DFT results

Task: estimate the r2SCAN with HSE06 band edges result for a Fe atom occupying a Zn lattice site in 15R-ZnS (Wyckoff 3a (0, 0, 0.27), at the chemical potential limit that most favors the defect).
Answer: E_form (E_F at midgap) 0.26 eV